Simulation summary

Calculations on orthorhombic AgAu₃Si (No. 38) with r2SCAN meta-GGA yield an energy above hull of 110 meV/atom, a cohesive energy of 3.50 eV/atom, a states at Fermi level of 0.29 per eV per atom, an unenhanced Sommerfeld coefficient of 3.45 mJ/(mol K²), a density of 12.99 g/cm³ and a formation energy with spin-orbit coupling of 0.057 eV/atom.
With r2SCAN meta-GGA, we obtain for monoclinic Na₄P₂S₆ (No. 12) a vibrational entropy (50 K) of 35 J/(mol K), a vibrational entropy (100 K) of 114 J/(mol K), a vibrational entropy (200 K) of 251 J/(mol K), a vibrational entropy (298 K) of 350 J/(mol K), a vibrational entropy (600 K) of 545 J/(mol K) and a vibrational entropy (1000 K) of 694 J/(mol K).
Calculations on orthorhombic HfTiV₄Mo₂N₄ (No. 25) (superlattice period 1 + 1) with PBEsol+DMFT yield an electronic heat capacity coefficient γ of 23.03 mJ/(mol K²).
With r2SCAN meta-GGA, we obtain for hexagonal Bi₂Nb₃S₆ (No. 193) an isochoric heat capacity (50 K) of 64 J/(mol K), an isochoric heat capacity (100 K) of 131 J/(mol K), an isochoric heat capacity (200 K) of 213 J/(mol K), an isochoric heat capacity (298 K) of 243 J/(mol K), an isochoric heat capacity (600 K) of 266 J/(mol K) and an isochoric heat capacity (1000 K) of 272 J/(mol K).
With r2SCAN meta-GGA, we obtain for Pd₃Bi with Au substituted for 12 of the 24 Pd atoms and Pb for 4 of the 8 Bi atoms (remark: it fails the test of stability) a volume change on forming from the elements of -9.71 %, a heat of formation of -0.142 eV/atom and an energy above competing phases of 0.051 eV/atom.
With r2SCAN meta-GGA, we obtain for orthorhombic V₃MoB₄ (No. 25) an energy above hull of 0.0 meV/atom, a cohesive energy of 6.38 eV/atom, a states at Fermi level of 0.38 per eV per atom, an unenhanced Sommerfeld coefficient of 7.12 mJ/(mol K²) and a density of 6.51 g/cm³.
With r2SCAN meta-GGA, we obtain for tetragonal Ba₂ZnIn₃Ga₄ (No. 115) an energy above hull of 41 meV/atom, a cohesive energy of 2.86 eV/atom, a states at Fermi level of 0.35 per eV per atom, an unenhanced Sommerfeld coefficient of 8.2 mJ/(mol K²) and a density of 6.35 g/cm³.
Calculations on Na3Pu3SnSe8 (R-3m) with r2SCAN+rVV10 yield an energy above hull of 25 meV/atom, a cohesive energy of 4.11 eV/atom, a states at Fermi level of 0.43 per eV per atom, an unenhanced Sommerfeld coefficient of 15.0 mJ/(mol K²), a density of 6.27 g/cm³ and a formation energy with spin-orbit coupling of -1.463 eV/atom.
With r2SCAN meta-GGA, we obtain for tetragonal Ca₅Al₂Sb (No. 140) an energy above hull of 38 meV/atom, a cohesive energy of 3.03 eV/atom, a states at Fermi level of 0.51 per eV per atom, an unenhanced Sommerfeld coefficient of 9.52 mJ/(mol K²), a density of 2.55 g/cm³ and a formation energy with spin-orbit coupling of -0.514 eV/atom.
Calculations on Nb5B6 (Cmmm) with r2SCAN meta-GGA yield an isochoric heat capacity (50 K) of 11 J/(mol K), an isochoric heat capacity (100 K) of 60 J/(mol K), an isochoric heat capacity (200 K) of 143 J/(mol K), an isochoric heat capacity (298 K) of 194 J/(mol K), an isochoric heat capacity (600 K) of 249 J/(mol K) and an isochoric heat capacity (1000 K) of 265 J/(mol K).
With r2SCAN meta-GGA, we obtain for monoclinic La₂Ir₂Si₂B (No. 12) an energy above hull of 18 meV/atom, a cohesive energy of 6.38 eV/atom, a states at Fermi level of 0.35 per eV per atom, an unenhanced Sommerfeld coefficient of 5.81 mJ/(mol K²), a density of 8.84 g/cm³ and a formation energy with spin-orbit coupling of -1.001 eV/atom.
Calculations on trigonal ZrTiSe₂Te₂ (No. 156) with PBEsol+DMFT yield an electronic heat capacity coefficient γ of 4.746 mJ/(mol K²).
Calculations on Y2Co5As2 (P4/mmm) with PBEsol+DMFT yield an electronic heat capacity coefficient γ of 31.797 mJ/(mol K²).
With r2SCAN meta-GGA, we obtain for Ca2HfS4 (Cmmm) an isochoric heat capacity (50 K) of 34.3 J/(mol K), an isochoric heat capacity (100 K) of 90.3 J/(mol K), an isochoric heat capacity (200 K) of 143.5 J/(mol K), an isochoric heat capacity (298 K) of 159.6 J/(mol K), an isochoric heat capacity (600 K) of 170.8 J/(mol K) and an isochoric heat capacity (1000 K) of 172.9 J/(mol K).
With r2SCAN meta-GGA, we obtain for hexagonal MoCrGaC (No. 187) an energy above hull of 10 meV/atom, a cohesive energy of 5.02 eV/atom, a states at Fermi level of 0.37 per eV per atom, an unenhanced Sommerfeld coefficient of 3.48 mJ/(mol K²) and a density of 7.62 g/cm³.
With PBEsol+DMFT, we obtain for hexagonal Mo₂P₃ (No. 187) an electronic heat capacity coefficient γ of 2.830 mJ/(mol K²).
With r2SCAN meta-GGA, we obtain for CaY4Se5 (I4/m) an energy above hull of 12 meV/atom, a cohesive energy of 5.18 eV/atom, a states at Fermi level of 0.44 per eV per atom, an unenhanced Sommerfeld coefficient of 10.3 mJ/(mol K²) and a density of 5.44 g/cm³.
With r2SCAN+rVV10, we obtain for triclinic C₆H₆NO₈PrS (No. 2) an isochoric heat capacity (50 K) of 46 J/(mol K), an isochoric heat capacity (100 K) of 115 J/(mol K), an isochoric heat capacity (200 K) of 202 J/(mol K), an isochoric heat capacity (298 K) of 271 J/(mol K), an isochoric heat capacity (600 K) of 405 J/(mol K) and an isochoric heat capacity (1000 K) of 478 J/(mol K).
With r2SCAN meta-GGA, we obtain for Au3Sn2 (Fdd2) an energy above hull of 60 meV/atom, a cohesive energy of 3.40 eV/atom, a states at Fermi level of 0.25 per eV per atom, an unenhanced Sommerfeld coefficient of 3.00 mJ/(mol K²), a density of 13.01 g/cm³ and a formation energy with spin-orbit coupling of -0.039 eV/atom.
With PBEsol+DMFT, we obtain for cubic MoMnFeZn (No. 216) (constrained to the MoMnFeAl lattice) an electronic heat capacity coefficient γ of 31.524 mJ/(mol K²).
With r2SCAN meta-GGA, we obtain for Ti3PdC2 (P63/mmc) an energy above hull of 25 meV/atom, a cohesive energy of 6.43 eV/atom, a states at Fermi level of 0.73 per eV per atom, an unenhanced Sommerfeld coefficient of 10.38 mJ/(mol K²) and a density of 6.24 g/cm³.
Calculations on orthorhombic MgCdAs₄ (No. 22) with PET-OMAD-S (machine-learned potential) yield a mean linear thermal expansion coefficient at 300 K of 6.817 10⁻⁶/K, a mean Grüneisen parameter at 300 K of 0.466, a heat capacity at constant pressure at 300 K of 142.02 J/(mol K) and an entropy at 298.15 K of 226.50 J/(mol K).
With r2SCAN meta-GGA, we obtain for tetragonal Hf₂Zn (No. 139) an isochoric heat capacity (50 K) of 31.5 J/(mol K), an isochoric heat capacity (100 K) of 57.6 J/(mol K), an isochoric heat capacity (200 K) of 69.9 J/(mol K), an isochoric heat capacity (298 K) of 72.6 J/(mol K), an isochoric heat capacity (600 K) of 74.1 J/(mol K) and an isochoric heat capacity (1000 K) of 74.7 J/(mol K).
Calculations on orthorhombic VPSe (No. 71) with PBEsol+DMFT yield an electronic heat capacity coefficient γ of 9.936 mJ/(mol K²).